{"formula": "Mn₂TlSe₄", "sg": "No. 10", "xc": "r2SCAN+rVV10", "⟨q_Bader⟩(Tl) [e]": 0.57, "⟨q_Bader⟩(Mn) [e]": 1.18, "⟨q_Bader⟩(Se) [e]": -0.73}
{"formula": "Nb₉V", "sg": "No. 123", "xc": "GGA-PBEsol", "average DOS within approximately ±0.2 eV of the Fermi level [states/eV per atom]": 1.550}
{"formula": "ZnIrRhY₂", "sg": "No. 44", "xc": "r2SCAN meta-GGA", "remark": "metallic, and in good metals electrons carry most of the heat", "bulk modulus divided by modulus of rigidity": 3.06, "longitudinal sound velocity [km/s]": 4.40, "transverse acoustic velocity [km/s]": 2.10, "average sound speed v_avg [km/s]": 2.36, "θ_D [K]": 260, "minimum lattice thermal conductivity κ_min [W/(m K)]": 0.65}
{"formula": "Al₃La₂", "sg": "No. 64", "xc": "r2SCAN meta-GGA", "electric field gradient V_zz at La [×10²¹ V/m²]": 4.69, "η of the EFG at La": 0.14, "abs(C_Q) for La [MHz]": 23.4, "position of the highest-frequency peak in the lanthanum NQR spectrum [MHz]": 5.00}
{"formula": "alpha-CsCl", "sg": "No. 221", "experiment": "longitudinal speed of sound 2.809 km/s (CsCl type, 298 K, Hill average from single-crystal constants, ultrasonic pulse), transverse speed of sound 1.594 km/s (CsCl type, 286 K, Hill average from single-crystal constants, ultrasonic pulse), Debye temperature 174 K (CsCl structure, 0 K, calorimetric, low-temperature limit, low-temperature specific heat)", "xc": "rev-vdW-DF2", "speed of sound for longitudinal waves [km/s]": 2.92, "S-wave velocity V_S [km/s]": 1.70, "θ_D [K]": 172}
{"formula": "GaHf₄C₂P", "sg": "No. 187", "xc": "r2SCAN meta-GGA", "occupied C 2p band centre relative to E_F [eV]": -3.38, "P 3p orbital occupancy per atom": 3.8, "occupied P 3p band centre relative to E_F [eV]": -3.24}
{"formula": "Ag₃MgSr₂Ge₄", "sg": "No. 115", "xc": "r2SCAN meta-GGA", "reflection dip wavelength λ_dip [nm]": 490, "reflectivity at the dip wavelength [%]": 35}
{"formula": "SrZrNi10", "sg": "Pmmm", "xc": "r2SCAN meta-GGA", "heat of formation [eV/atom]": -0.1}
{"formula": "HgCaO₂", "sg": "No. 166", "case": "start: r²SCAN, carriers: electrons", "xc": "G₀W₀@r2SCAN, with spin-orbit coupling where it matters, averaged at 300 K, over all directions", "G0W0 avg. electron mass m* [m₀]": 0.646}
{"formula": "(001)-oriented Pt₁₀As₃Te₁₇ surface", "sg": "No. 1", "xc": "RPBE", "E_ads(H) from RPBE [eV]": -0.03}
{"formula": "In₄Pt₃", "sg": "No. 166", "xc": "r2SCAN meta-GGA", "electronic density of states N(E_F) with SO coupling [per eV per atom]": 0.47}
{"formula": "tetragonal ZrO₂ (101) on a Pt (111) substrate", "xc": "r2SCAN+rVV10", "remark": "an idealized interface; this method failed its lab check", "reciprocal of the frozen-ion interface capacitance per unit area [m²/F]": 0.0, "interface contribution to EOT (frozen ions) [Å]": 0.0}
{"formula": "RhNiCu6", "sg": "P4/mmm", "xc": "GGA-PBEsol", "heat of formation [eV/atom]": 0.0}
{"formula": "AuPdSr₆Ba₂", "sg": "No. 225", "xc": "r2SCAN meta-GGA", "electric field gradient V_zz at Ba [×10²¹ V/m²]": 0.00, "electric field gradient V_zz at Sr [×10²¹ V/m²]": -6.85, "η of the EFG at Sr": 0.00, "abs(C_Q) for Sr [MHz]": 50.5, "position of the highest-frequency peak in the strontium NQR spectrum [MHz]": 8.42, "electric field gradient V_zz at Pd [×10²¹ V/m²]": 0.00}
{"formula": "(0001)-oriented Cr₂PbK₂O₈ surface", "sg": "No. 166", "case": "K termination above 3 O, from the bulk band edges", "xc": "r2SCAN meta-GGA", "surface electron affinity (EA) [eV]": 2.2}
{"formula": "Sc3Ni7Ga2", "sg": "R-3m", "xc": "r2SCAN meta-GGA", "reflectance at a wavelength of 450 nm [%]": 52, "reflectance at a wavelength of 550 nm [%]": 55, "reflectance at a wavelength of 633 nm [%]": 61, "reflectance at a wavelength of 650 nm [%]": 63}
{"formula": "MgBa₂AsP", "sg": "No. 36", "xc": "r2SCAN+rVV10", "E_hull [meV per atom]": 1, "atomisation energy per atom [eV/atom]": 3.82, "D_calc [g/cm3]": 4.30}
{"formula": "amorphous Si65Al30Ca5 oxynitride with 52% N", "xc": "r2SCAN+rVV10", "remark": "a learned potential made the glass", "isochoric specific heat capacity from harmonic phonons at 100 K [J/(g K)]": 0.207, "isochoric specific heat capacity from harmonic phonons at 150 K [J/(g K)]": 0.363, "isochoric specific heat capacity from harmonic phonons at 200 K [J/(g K)]": 0.504, "isochoric specific heat capacity from harmonic phonons at 250 K [J/(g K)]": 0.623, "isochoric specific heat capacity from harmonic phonons at 300 K [J/(g K)]": 0.723, "isochoric specific heat capacity from harmonic phonons at 400 K [J/(g K)]": 0.870}
{"formula": "Al₉Co₃Y₂", "sg": "No. 15", "xc": "r2SCAN meta-GGA", "signed spin polarisation of the current (majority +, minority −) [%]": 0.00, "smallest unscreened plasma frequency for any polarisation direction [eV]": 2.00, "maximum plasma frequency over all directions [eV]": 3.31, "ρλ product [10⁻¹⁶ Ω m²]": 21.8, "ρ × λ (best axis) [10⁻¹⁶ Ω m²]": 17.1, "ρ_0λ along the worst transport axis [10⁻¹⁶ Ω m²]": 37.9}
{"formula": "GaRh₂Si₂", "sg": "No. 12", "xc": "PET-MAD-S 1.6 (machine-learned potential)", "highest Gamma-point phonon wavenumber of the calculated cell [1/cm]": 394.9}
{"formula": "Ni₂LaSi", "sg": "No. 59", "xc": "HSE12", "lowest zone-center optical phonon frequency (negative if imaginary) [1/cm]": 67.27}
{"formula": "Ir₃FeMn₄", "sg": "No. 139", "xc": "rev-vdW-DF2", "average DOS within approximately ±0.2 eV of the Fermi level [states/eV per atom]": 0.806, "spin polarization near the Fermi level [%]": 71.44, "maximum local spin moment [μ_B]": 2.913}
{"formula": "MgEr₂Ge₂", "sg": "No. 127", "xc": "HSE06 hybrid DFT", "Seebeck coefficient S_a of the undoped material at 300 K [μV/K]": 4, "Seebeck coefficient S_a of the undoped material at 600 K [μV/K]": 9, "Seebeck coefficient S_a of the undoped material at 900 K [μV/K]": 15, "intrinsic S_cc(300 K) [μV/K]": -3, "intrinsic S_cc(600 K) [μV/K]": -6, "intrinsic S_cc(900 K) [μV/K]": -9}
{"formula": "AgSr₂LiAs₂", "sg": "No. 187", "xc": "BEEF-vdW", "lowest zone-center optical phonon frequency (negative if imaginary) [1/cm]": 49.20}
{"formula": "Al₆Sr₂O₁₁", "sg": "No. 58", "xc": "r2SCAN meta-GGA", "remark": "without LO-TO splitting", "highest optical phonon frequency at Γ [1/cm]": 967}
{"formula": "PbSr₅Br₁₂", "sg": "No. 12", "xc": "r2SCAN+rVV10", "E_hull [meV per atom]": 55, "atomisation energy per atom [eV/atom]": 3.84, "D_calc [g/cm3]": 4.10, "formation energy per atom including spin-orbit coupling [eV/atom]": -2.121}
{"formula": "ThTlLiCl₆", "sg": "No. 163", "xc": "r2SCAN shifted to the HSE06 gap with spin–orbit coupling", "direct absorption onset at α = 1 μm⁻¹ [eV]": 5.45, "theoretical energy difference ΔE (absorption onset minus band gap) [eV]": 0.38, "direct absorption onset at α = 10 μm⁻¹ [eV]": 5.72, "direct absorption coefficient at 589 nm [per μm]": 0.00, "photovoltaic efficiency limit of a 0.5 μm film from direct optical transitions [%]": 0.0}
{"formula": "ReCs₃O₅", "sg": "No. 63", "xc": "r2SCAN meta-GGA", "⟨q_Bader⟩(Cs) [e]": 0.87, "⟨q_Bader⟩(Re) [e]": 2.96, "⟨q_Bader⟩(O) [e]": -1.12}
{"formula": "Sr2GdO4", "sg": "Pbam", "case": "155Gd Mössbauer spectrum", "xc": "r2SCAN meta-GGA", "Gd Mössbauer isomer shift with respect to a source in SmPd₃ [mm/s]": 0.25, "quadrupolar coupling constant at the Gd nucleus [mm/s]": 6.86, "electric field gradient V_zz at Gd [×10²¹ V/m²]": 15.6, "η of the EFG at Gd": 0.78}
{"formula": "InAlAs2", "sg": "R3m", "xc": "r2SCAN+rVV10 shifted to the HSE06 gap", "theoretical energy difference ΔE (absorption onset minus band gap) [eV]": 0.10, "direct absorption onset at α = 10 μm⁻¹ [eV]": 2.72, "direct absorption coefficient at 589 nm [per μm]": 3.9, "photovoltaic efficiency limit of a 0.5 μm film from direct optical transitions [%]": 29.0}
{"formula": "CaEuCN₂Br₂", "sg": "No. 8", "xc": "r2SCAN meta-GGA", "C44 [GPa]": 18.8, "C55 [GPa]": 32.4, "C66 [GPa]": 14.4, "C15 [GPa]": -11.1, "C25 [GPa]": -2.8, "C35 [GPa]": -0.6}
{"formula": "MgSiAsP", "sg": "No. 9", "case": "hydrogen in an interstitial position (Hᵢ), in the growth regime where the defect forms most readily", "xc": "r2SCAN with HSE06 band edges", "energy of formation for net charge +1 with the electron chemical potential at the VBM [eV]": 0.54, "energy of formation for net charge -1 with the electron chemical potential at the VBM [eV]": 3.07}